Calculated properties

Compound  Symmetry  System  Method  Theoretical band gap of the bands used, negative for an overlap [eV]
ZnGaBS4  No. 82  temperature: 300, doping: 19  r²SCAN's bands with HSE06's correction to the gap (without spin-orbit coupling)  3.74